First-principles data

Crystal; Symmetry; Case; Method; Remark; Result; experiment
CoTa; Cmcm; -; r2SCAN meta-GGA; -; E_f -0.1 eV per atom; -
CuCaBaF7; P21/c; -; r2SCAN meta-GGA; -; "ΔE_hull 16 meV atom⁻¹; cohesive energy 4.64 eV per atom; ρ 4.45 g cm⁻³"; -
SnZnAg2Te4; I-4; Sn_Zn defect; HSE06 hybrid DFT; further charges may be stable; "E(+/2+) - E_VBM 0.39 eV; E_CBM - E(+/2+) 0.49 eV; E(0/+) - E_VBM 0.60 eV; E_CBM - E(0/+) 0.28 eV"; -
Cu2YCa2Si2S; R-3m; -; phonons alone in PBEsol, at 300 K; -; electron mean free path λ (300 K) 17.0 nm; -
Al4Mo2Yb (100) surface; I4/mmm; 2 Al termination above YbMo2; r2SCAN meta-GGA; -; surface energy 2.0 J/m2; -
Y2HfAl9; P4/mmm; -; r2SCAN meta-GGA; -; "interband ε2 at 0.5 eV 53; interband ε2 at 0.75 eV 33; interband ε2 at 1 eV 24; interband ε2 at 1.25 eV 18; interband ε2 at 1.5 eV 17; interband ε2 at 2 eV 24"; -
Ga2MoTi3; P-3m1; -; GGA-PBEsol; -; cell volume per atom 15 Å^3/atom; -
La3Mo2O10; P1; -; r2SCAN+U; -; E_f -3.0 eV per atom; -
Zn2Cd4SeS3Te2; C2; -; MACE-MPA-0 (machine-learned potential); -; cell volume per atom 28 Å^3/atom; -
V2AlC (vanadium aluminum carbide); R3m; -; BLYP; -; "density of states within about 0.2 eV of the Fermi energy 0.559 states/eV per atom; average Fermi velocity 3.095 10⁵ m/s"; -
C4H8BNaO4; C2/c; -; r2SCAN and r2SCAN+rVV10; -; ε(0) 3; -
Sc2SbS; Pnma; V_S[0] defect, S-rich conditions; r2SCAN meta-GGA; -; "formation energy of the unrelaxed defect 4.94 eV; net moment change 0.0 μ_B"; -
MnF2; Pbcn; -; HSE06 hybrid DFT; -; largest absolute integrated magnetization in any Mn atomic sphere 4.25 μ_B; MnF2 (rutile, P42/mnm): ordered moment 5 μB (for Mn)
AgRb2Br3; Pnma; -; r2SCAN and r2SCAN+rVV10; -; highest LO frequency of the IR-active modes 150 cm-1; -
GaIn4N4Sb; R3m; -; r2SCAN meta-GGA; -; "ρ 6.506 g cm⁻³; mean nearest-neighbour (NN) spacing 2.158 Å; cell parameter a 3.405 Å; cell length c 53.91 Å; average N-site bond length (4 nearest neighbors) 2.108 Å"; -
Na2MgThS4; P2/m; -; r2SCAN meta-GGA; -; "effective electron mass m*e (∥ [101]) 0.65 m_e; me* along b 0.76 m_e; electron effective mass along a direction 3° from [10−1] 6.6 m_e"; -
In2AuCa; Cmcm; -; r2SCAN meta-GGA; -; "modulus of elasticity in shear 34.5 GPa; Young's modulus of elasticity 87.7 GPa; transverse contraction ratio 0.27; ρ 8.20 g cm⁻³; bulk modulus (K) 63.3 GPa; universal anisotropy 0.54"; -
Co5Zr; P6/mmm; -; r2SCAN + spin-orbit coupling; -; "magnetocrystalline anisotropy field μ₀H_A 5.9 T; hardness parameter κ 1.63; theoretical maximum energy product 250 kJ/m³; spin magnetization 1.12 T"; -
HfAg2Te3 (20-1) surface; C2/m; Te termination above Te and HfTe; r2SCAN+rVV10; -; surface energy 0.3 J/m2; -
Cu2Pd5Ti; I4/mmm; -; r2SCAN meta-GGA; -; "PDOS(EF) of titanium 3d orbitals per eV per atom of Ti 0.81; PDOS(EF) of palladium 4d orbitals per eV per atom of Pd 0.10; PDOS(EF) of copper 3d orbitals per eV per atom of Cu 0.097"; -
CsNiInCl6; P312; -; r2SCAN+U+rVV10 shifted to the HSE06 gap; -; "refractive index perpendicular to the c axis at 589 nm 1.72; refractive index along the c axis at 589 nm 1.71"; -
TaRuZnO6; P42nm; -; r2SCAN + spin-orbit coupling; -; "magnetocrystalline anisotropy constant -1.11 MJ/m³; magnetocrystalline energy -0.69 meV per magnetic atom"; -
KC3O5N4H; P-1; -; r2SCAN meta-GGA; -; "phonon cutoff frequency 3247 cm-1; highest zone-center longitudinal optical phonon frequency 3247 cm-1; arithmetic mean of the phonon frequencies 720 cm-1; Debye temperature ΘD based on the mean phonon frequency ⟨ω⟩ 1382 K; width of the widest forbidden frequency range between phonon bands 1668 cm-1; zero-point vibrational energy (ZPVE) 133.9 meV atom⁻¹"; -
Pt2CoFe (010) surface; Cm; 6.7-Å-thick slab; SevenNet-l3i5 (machine-learned potential); -; surface energy 2.0 J/m2; -
AlGa4Sb5; R3m; Sb_Ga defect, Wyck. 3a, frac. coords. 0 0 0; r2SCAN+rVV10 with HSE06 band edges; further charges may be stable; "zero-phonon transition energy for electron capture by the q = +2 defect 0.74 eV; Franck-Condon shift dFC for capture of an electron by a center of charge +2 0.10 eV; ⟨ħω⟩ (e⁻ capture, initial q = +2) 19 meV; lower limit of the Huang-Rhys parameter for electron capture at q = +2 5.1; classical barrier for nonradiative electron capture in the +2 charge state 1.09 eV; emission maximum assuming radiative electron capture by a center of charge +2 0.65 eV"; -
YB4 (yttrium tetraboride); P4/mbm; H_i defect; r2SCAN meta-GGA; -; "binding energy of a single interstitial H atom -0.51 eV; ΔV on adding one H atom 1.8 Å^3; H-induced change in net cell magnetic moment (one atom added) 0.00 μ_B"; -
CdMgSTe; Pmm2; -; HSE06 hybrid DFT; without LO-TO splitting; highest optical phonon frequency at Γ 311 cm-1; -
Al2MgCa; Fm-3m; -; DFT-LDA; doubtful: it includes the strain energy of another functional's geometry; E_f -0.1 eV per atom; -
PtBi2 on 3C-SiC(001); -; -; r2SCAN with HSE06 band edges; this method failed its lab check; "n-type barrier height 0.72 eV; p-type barrier height 1.50 eV"; -
PdCo3Sb12; R-3; -; r2SCAN meta-GGA; -; "modulus of elasticity in shear 53.6 GPa; Young's modulus of elasticity 133 GPa; transverse contraction ratio 0.24; ρ 7.51 g cm⁻³; bulk modulus (K) 86.8 GPa; universal anisotropy 0.16"; -
Ga4Rh4Ca3; I-43m; -; r2SCAN meta-GGA; -; "reflectance at 450 nm 48 %; reflectance at 550 nm 51 %; reflectance at 633 nm 60 %; reflectance at 650 nm 59 %"; -
InZn3Sr2; Fmmm; -; r2SCAN meta-GGA; -; "daylight transmittance of a 10 nm film 57 %; bandwidth of hyperbolic dispersion 0.00 eV; mean ε2 over 800–2500 nm (interband only, no Drude term) 31"; -